Computed values

crystal, symmetry, theory, result
YRhIn₅, P4/mmm, PBE, unit cell volume (Z = 1) 164.1 Å³; volume per atom 23.44 Å³
ScAgZn₄, P6₃mc, HSE03, unit cell volume (Z = 2) 197.1 Å³; volume per atom 16.42 Å³
TiNb₃N₆, P2₁/m, r2SCAN, volume of the conventional unit cell 211.2 Å³; number of formula units Z 2; volume per atom 10.56 Å³
C15 HfNi2, Fd-3m, HSE12s, unit-cell volume 324.6 Å³; number of atoms in the cell 24
Ta₂As, P6̄2m, LAK, volume of the conventional unit cell (9 atoms) 154.8 Å³
AgCd₂GaO₄, Pmn2₁, HSE06, cell volume 240.9 Å³; number of formula units Z 2
GeTi₃C₃Sn, Pm, PBEsol, conventional cell volume 121.2 Å³; number of atoms in the cell 8
Nb₃TiCN₂, Imm2, PET-MAD-S 1.6 (machine-learned potential), conventional cell volume 167.1 Å³; number of atoms in the cell 14